Simulation summary

Calculations on trigonal ordered WSe0.75Te1.25 in P3m1, #156 with rev-vdW-DF2 yield a cell volume of 282.1 Å³ and a number of atoms in the cell of 12.
Calculations on L12 Ni3Fe with MEAM (force field) yield a cell volume of 44.88 Å³ and a number of atoms in the cell of 4.
With r²SCAN+rVV10, we obtain for tetragonal MgAl2Se4 in I-42m, #121 a cell volume of 348.0 Å³ and a number of formula units Z of 2.
Calculations on tetragonal Cs2SnF3Br in I4mm, #107 with SevenNet-0 (machine-learned potential) yield a cell volume (Z = 2) of 455.0 Å³.
Calculations on Hf3Si2 in P4/mbm with vdW-DF-cx yield a cell volume (10 atoms) of 176.8 Å³.
With r²SCAN+rVV10, we obtain for monoclinic Cs2TeS4 in C2/m, #12 a cell volume (Z = 2) of 448.8 Å³ and a volume per atom of 32.06 Å³.
With r²SCAN+rVV10, we obtain for tetragonal KAg2TaS4 in I-42m, #121 a cell volume of 388.5 Å³ and a number of formula units Z of 2.
With SevenNet-l3i5 (machine-learned potential), we obtain for cubic Cs2RbGaF6 in Fm-3m, #225 a cell volume (40 atoms) of 812.6 Å³.
Calculations on hexagonal Ca6Au5P7 in P-62m, #189 with r²SCAN yield a cell volume of 375.1 Å³ and a number of atoms in the cell of 18.
With r²SCAN, we obtain for monoclinic Sr3Pt4Ga2 in C2/m, #12 a cell volume of 407.7 Å³ and a number of atoms in the cell of 18.
With r²SCAN, we obtain for trigonal Mn2NF in P-3m1, #164 a cell volume (8 atoms) of 106.1 Å³ and a volume per atom of 13.26 Å³.
With r²SCAN+rVV10, we obtain for cubic SbAs in P2_13, #198 a cell volume (Z = 4) of 225.1 Å³.
With GGA-PBE, we obtain for Hf3Zr3O2 in C2 a cell volume of 284.5 Å³ and a number of formula units Z of 2.
Calculations on monoclinic Sn2ZnO3 in P2_1/m, #11 with SevenNet-l3i5 (machine-learned potential) yield a cell volume of 228.9 Å³ and a number of atoms in the cell of 12.
With SevenNet-l3i5 (machine-learned potential), we obtain for ZrAs in Fm-3m a cell volume of 164.7 Å³ and a number of atoms in the cell of 8.
Calculations on orthorhombic BeSiN2 with GGA-PBEsol yield a cell volume of 133.4 Å³, a number of formula units Z of 4 and a volume per atom of 8.337 Å³.
Calculations on RbCu2TaTe4 in Pma2 with r²SCAN yield a cell volume of 558.9 Å³ and a number of atoms in the cell of 16.
With LAK, we obtain for 6R-CaSi2 a cell volume (hexagonal axes, 18 atoms) of 395.4 Å³.
With GGA-PBEsol, we obtain for SrCl2 in P63/mmc a cell volume (6 atoms) of 144.5 Å³ and a volume per atom of 24.09 Å³.
Calculations on Zr2Ti2Co2Al5 in P2/m with r²SCAN yield a cell volume of 181.6 Å³ and a number of formula units Z of 1.
Calculations on CrO(SO4) in C2/c with r²SCAN+U yield a cell volume (28 atoms) of 311.6 Å³.
With r²SCAN, we obtain for tetragonal Sr2IrGa7 in P-4m2, #115 a cell volume of 201.1 Å³ and a number of atoms in the cell of 10.
Calculations on GaAlPSb in R3m with GGA-PBE yield a cell volume (hexagonal axes) of 301.5 Å³, a number of formula units Z of 3 and a volume per atom of 25.13 Å³.
Calculations on Ca2AuSb in Fm-3m with PET-MAD-S 1.6 (machine-learned potential) yield a cell volume (Z = 4) of 418.7 Å³.
Calculations on triclinic TlNiInI6 in P-1, #2 with r²SCAN+U yield a cell volume (72 atoms) of 3195 Å³ and a volume per atom of 44.38 Å³.
Calculations on hexagonal HfO in P-62m, #189 with GGA-PBEsol yield a cell volume of 73.49 Å³, a number of formula units Z of 3 and a volume per atom of 12.25 Å³.
With GGA-PBEsol, we obtain for Co2Ge in Pnma a cell volume of 133.0 Å³ and a number of atoms in the cell of 12.
Calculations on Sr2MgCrO6 in I4/m with GGA-PBEsol yield a cell volume (20 atoms) of 227.3 Å³.
Calculations on monoclinic ScCu3In2O6 in C2/m, #12 with r²SCAN+D3(BJ)-ATM yield a cell volume of 319.0 Å³ and a number of formula units Z of 2.
Calculations on AlB5Sb6 in Amm2 with PBE+D3(BJ) yield a cell volume of 552.6 Å³ and a number of atoms in the cell of 24.
With PET-OMAD-S+D3(BJ) (machine-learned potential), we obtain for trigonal GeS2 in P3_221, #154 a cell volume (Z = 3) of 190.9 Å³.
With RPBE, we obtain for tetragonal SrTiO3 in P4mm, #99 a cell volume of 63.37 Å³ and a number of formula units Z of 1.